| Compound | Space group | Method | Result |
|---|---|---|---|
| Fe2ThSi2 | I4/mmm, No. 139 | r²SCAN | energy above hull 0.0 meV/atom; cohesive energy 5.46 eV/atom; states at Fermi level 0.48 per eV per atom; unenhanced Sommerfeld coefficient 5.70 mJ/(mol K²); density 8.08 g/cm³; formation energy with spin-orbit coupling -0.546 eV/atom |
| GaFe8C4 | I4/m, No. 87 | PBEsol+DMFT | electronic heat capacity coefficient γ 142.6 mJ/(mol K²) |